| compound | symmetry | system | method | remark | result |
|---|---|---|---|---|---|
| Hf6Ge2N | P-31m | - | PET-MAD-S 1.6 (machine-learned potential) | - | K0 117 GPa |
| Nb5V | C2/m | - | DFT (PBEsol) | - | atomic volume 17 Å^3/atom |
| rhombohedral BaTiO3(11-20) covered by PrOCl(001) | - | - | r²SCAN+rVV10 | - | work of separation 1.05 J/m2; minimum atom–atom distance between film and substrate 2.41 Å; interface dipole 0.848 eV |
| Mn4Se3S | P-43m | at the lattice parameters of Mg4Se3S | DFT (PBEsol) | - | average nearest-neighbor distance 2.499 Å; average Mn-site bond length (4 nearest neighbors) 2.540 Å |
| Ti6Ir5Zn | C2/m | - | r2SCAN meta-GGA | - | Ti 3d projected DOS at the Fermi level (states/eV per Ti atom) 0.60; Ir 5d projected DOS at the Fermi level (states/eV per Ir atom) 0.15; Zn 3d projected DOS at the Fermi level (states/eV per Zn atom) 0.011 |
| Na2AcNpCl8 | P2/m | - | r²SCAN+rVV10 | - | conduction-band effective mass at 3° from the c axis 5.5 m_e; electron eff. mass (3° off the (100) normal) 27 m_e |
| Ag2HgGeS4 | Pc | neutral point defect V_Ag, lattice site 2a (0.23 0.32 0.75), μ_Ag at the Ag-rich limit | r2SCAN meta-GGA | - | defect formation energy 0.9 eV |
| MgMnFeO4 | P4122 | - | r²SCAN+U | - | n(Mn 3d) per atom summed over filled states 4.9; VBM-referenced center of mass of the occupied Mn 3d partial DOS -4.04 eV; n(Fe 3d) per atom summed over filled states 5.6; VBM-referenced center of mass of the occupied Fe 3d partial DOS -6.59 eV; n(O 2p) per atom summed over filled states 5.2; VBM-referenced center of mass of the occupied O 2p partial DOS -3.82 eV |
| NiScAlO4 | Imma | - | r²SCAN+U | - | largest sphere-integrated spin magnetic moment 1.69 Bohr magnetons; energy by which the best altermagnetic configuration is favored over the best non-altermagnetic one -10 meV per magnetic atom |
| RbInP2O7 | P21/c | - | r2SCAN meta-GGA | - | CBM effective mass 0.52 m_e |
| MgSiP2 | Pna21 | point defect O_P, 4a site (0.05, 0.61, 0.36), most favorable growth conditions for the defect | r²SCAN with HSE06 band edges | - | formation energy for EF in the middle of the band gap 2.06 eV |
| SnS2 | Fd-3m | point defect Cl_i | the study of a defect (r²SCAN, against HSE06's band edges) | - | formation energy of the defect with the Fermi level at mid-gap, under growth conditions that favour it 1.65 eV; interstitial E_f at EF = Eg/2 (elemental chemical potential) 0.45 eV |
| YGa2AlAs4 | I-42m | - | r2SCAN meta-GGA | doubtful | hole effective mass mh* harmonically averaged over directions 1.807 m_e |
| orthorhombic perovskite-structured LaScO3(010) with a CuAu(101) overlayer | - | - | r²SCAN+rVV10 | - | metal–substrate distance 2.00 Å |
| MnHC2O3 | P21/c | - | r2SCAN meta-GGA | - | second-order elastic constant C46 2.3 GPa |
| VMo4 | R-3m | - | HSE06 hybrid DFT | doubtful: it includes the strain energy of another functional's geometry | formation energy -0.1 eV per atom |
| ErNiAl4 | Cmcm | - | r2SCAN meta-GGA | - | Er 5d projected DOS at the Fermi level (states/eV per Er atom) 0.50; Ni 3d projected DOS at the Fermi level (states/eV per Ni atom) 0.26; Al 3p projected DOS at the Fermi level (states/eV per Al atom) 0.21 |
| CsK2HgF6 | P21/c | - | HSE06 hybrid DFT | - | largest magnitude of the magnetisation integrated over one Hg-centred atomic sphere 0.36 Bohr magnetons; largest magnitude of the magnetisation integrated over one F-centred atomic sphere 0.17 Bohr magnetons |
| HgPdF6 | R-3 | - | r²SCAN+rVV10 | - | net magnetization 0.0 Bohr magnetons per atom |
| ScZr3N4 | Pm-3m | - | MACE-MPA-0 (machine-learned potential) | - | atomic volume 12 Å^3/atom |
| maleevite (BaSi2B2O8) | - | - | r2SCAN meta-GGA | - | shear modulus 60 GPa; Young modulus 142 GPa |
| MgVPd6 | P4/mmm | - | r2SCAN meta-GGA | - | shear modulus 62.6 GPa; Young modulus 166 GPa; transverse contraction ratio 0.33; D_calc 10 g/cc; bulk modulus 161 GPa; universal elastic anisotropy index 1.5 |
| a-Ge26Si23Te51 | - | - | r²SCAN+rVV10 | a learned potential made the glass; this method failed its lab check; its conductivities tend to be low | Allen–Feldman thermal conductivity κAF at T = 600 K 0.140 W/m-K |
| Zr5Ti4Ir4 | I4/m | 193Ir Mössbauer spectrum | r2SCAN meta-GGA | - | Ir IS vs. Ir metal 2.57 mm/s |